First-principles data

r2SCAN+rVV10 gives tetragonal TeO2 (tellurium(IV) oxide) [I4_1/a] (remark: with most of the surface rearranged) a weighted surface energy of the Wulff shape of 0.40 J/m², a largest {hkl} Wulff area fraction of 81 %, a degree of flatness of the equilibrium particle shape of 1, an elongation of the equilibrium morphology of 1.19, a Wulff shape sphericity Ψ of 0.89 and an energy of formation of a 5 nm nanocrystal of -1.029 eV per atom.